DFT results

r2SCAN predicts that the lithium yttrium plutonium sulfide Li$_3$Y$_2$PuS$_6$ in #12 has an other spins edge below the valence band top of 1.35 eV and an other spins edge above the conduction band bottom of 0.41 eV.